Calculated properties

At the AFQMC level, orthorhombic CaHN (space group Ama2) shows a cohesive energy (E_coh) of 3.852 eV/atom.
At the r²SCAN level, amorphous Mo80Si20 (remark: a learned potential made the glass; this method failed its lab check) shows a κe + κL at 100 K of 2.33 W/mK, a κe + κL at 150 K of 3.32 W/mK, a κe + κL at 200 K of 4.26 W/mK, a κe + κL at 250 K of 5.18 W/mK, a κe + κL at 400 K of 7.91 W/mK and a κe + κL at 500 K of 9.76 W/mK.